Computed values

Calculations on C2H12Fe2N2O10P2 in P21/c with r2SCAN+U+rVV10 yield an EFG tensor eigenvalue Vzz for C of 3.34 ×10²¹ V/m², an electric field gradient asymmetry η at the carbon nucleus of 0.39, an EFG tensor eigenvalue Vzz for P of 2.73 ×10²¹ V/m² and an electric field gradient asymmetry η at the phosphorus nucleus of 0.97.
Calculations on Mn2CoGaN in C2/m with r2SCAN yield an EFG tensor eigenvalue Vzz for Mn of -8.46 ×10²¹ V/m², an electric field gradient asymmetry η at the manganese nucleus of 0.17, a magnitude of the Mn quadrupole coupling constant of 67.5 MHz, a highest NQR transition frequency for Mn of 20.1 MHz, an EFG tensor eigenvalue Vzz for Co of -6.86 ×10²¹ V/m² and an electric field gradient asymmetry η at the cobalt nucleus of 0.48.